At the DFT-LDA level, Mg₂AuGaS₄ in I-42m, tetragonal shows a unit cell volume (16 atoms) of 337.6 Å³.

According to GGA-PBEsol, BAl₃AsSb₃ in P3m1, trigonal has a unit cell volume of 202.7 Å³ and a number of formula units Z of 1.

At the r2SCAN+rVV10 level, BaSr₄O₅ in R-3m, rhombohedral shows a unit cell volume (hexagonal axes) of 531.9 Å³ and a number of formula units Z of 3.

At the SevenNet-0 (machine-learned potential) level, Ti₂TaVSi₄ in Pmm2, orthorhombic (remark: doubtful: it relaxed to a cell whose proportions differ from the given one's by over 8%) shows a unit cell volume of 122.1 Å³ and a number of formula units Z of 1.

At the r²SCAN level, Al₉O₃N₇ in R3m, rhombohedral shows a unit cell volume (hexagonal axes) of 572.3 Å³ and a number of formula units Z of 3.

According to r²SCAN, Li3SCl in R3m has a unit cell volume (hexagonal axes) of 788.0 Å³ and a number of atoms in the cell of 45.

According to GGA-PBEsol, Ba2GaSi3 in Pmm2 has a unit cell volume (6 atoms) of 149.5 Å³.

At the r²SCAN level, In₃AsSb₂ in P6₃mc, hexagonal shows a unit cell volume (12 atoms) of 395.6 Å³.